First-principles data

Hf4C3N (Pm-3m, cubic) was studied in PET-MAD-S 1.6 (machine-learned potential), where its cell volume V (8 atoms) equals 98.09 Å³ and its volume per atom equals 12.26 Å³.
GdCo3Ni2 (P6/mmm) was studied in PBEsol, where its cell volume V (Z = 1) equals 78.97 Å³.